We ran r²SCAN-L on CaVB4 (P6/mmm) and found that its formation energy is -0.5 eV per atom. We ran BEEF-vdW on Nb3MoC4 (R-3m, No. 166) and found that its formation energy is -0.4 eV per atom. We ran r²SCAN+rVV10 on Rb3K3Te2S4 (P-62m, No. 189) and found that its formation energy is -1.1 eV per atom. We ran r2SCAN on K2Pd(OH)6 (R-3, No. 148) and found that its formation energy is -1.2 eV per atom. When CoPtCu10 (C2/m) is calculated with PBEsol, the formation energy is 0.0 eV per atom. When ZrP2Se7 (Fddd, No. 70) is calculated with r²SCAN+rVV10, the formation energy is -0.5 eV per atom. We ran r2SCAN on Fe2Pd4Pt3 (C2/m, No. 12) and found that its formation energy is -0.2 eV per atom. When HfZrS4 (C2/m, No. 12) is calculated with r²SCAN+rVV10, the formation energy is -1.8 eV per atom. We ran PBEsol on Ru3Ir (P63/mmc) and found that its formation energy is -0.1 eV per atom. When La6Ge2SiSe3 (C2/m, No. 12) is calculated with r²SCAN+rVV10, the formation energy is -1.6 eV per atom. We ran r2SCAN on Hg3BeSe4 (I-42m, No. 121) and found that its formation energy is -0.4 eV per atom. When La6Ni10Br (Cmmm, No. 65) is calculated with r2SCAN, the formation energy is -0.4 eV per atom. When La2AgAuIn2Ga4 (C2, No. 5) is calculated with rev-vdW-DF2 (remark: doubtful: it includes the strain energy of another functional's geometry), the formation energy is -0.5 eV per atom. When Hf3Ga2Ge2SiTe (I-4m2, No. 119) is calculated with r²SCAN+rVV10, the formation energy is -0.6 eV per atom. When Sn7Ge6Pb2Si (Pm, No. 6) is calculated with optB88-vdW (remark: doubtful: it includes the strain energy of another functional's geometry), the formation energy is 0.1 eV per atom. When Al2HfSe5 (C2/m) (no spin) is calculated with r²SCAN+rVV10, the formation energy is -1.2 eV per atom. When CoPd2Se2 (Ibam) is calculated with r2SCAN, the formation energy is -0.2 eV per atom. We ran PBEsol on SrO3 (Aea2) and found that its formation energy is -1.5 eV per atom. We ran r²SCAN+rVV10 on FrPH2 (Pmmn, No. 59) and found that its formation energy is -0.3 eV per atom. We ran r2SCAN on Ti6PdSn (Pm-3, No. 200) and found that its formation energy is -0.3 eV per atom. When Ba4TeSe2S (Imma, No. 74) is calculated with r²SCAN+rVV10, the formation energy is -2.3 eV per atom. When Pt2AuBi4 (Fd-3m, No. 227) is calculated with r²SCAN+rVV10, the formation energy is -0.1 eV per atom. When Ca2GeO4 (Pbca, No. 61) is calculated with r2SCAN, the formation energy is -2.7 eV per atom. When Mg3Zn5O8 (Pm) is calculated with PBEsol, the formation energy is -1.9 eV per atom. When Y3Ru3Zn8 (Immm, No. 71) is calculated with r2SCAN, the formation energy is -0.3 eV per atom. We ran r2SCAN on Y2PdGe (Amm2, No. 38) and found that its formation energy is -1.0 eV per atom. When Cs2Zn2AsP (C2/m) is calculated with PBEsol, the formation energy is -0.4 eV per atom. When BaC2O5 (Pc, No. 7) is calculated with HSE06, the formation energy is -2.0 eV per atom. We ran SevenNet-l3i5 (machine-learned potential) on CrBiS2 (C2/m, No. 12) and found that its formation energy is -0.5 eV per atom. We ran r2SCAN on AgCuZnSnSe4 (I-4) and found that its formation energy is -0.4 eV per atom. We ran PBEsol on LiNbCoAl (P-43m, No. 215) and found that its formation energy is -0.2 eV per atom. When ZrNbMoMn3 (P63mc, No. 186) is calculated with r2SCAN, the formation energy is -0.1 eV per atom.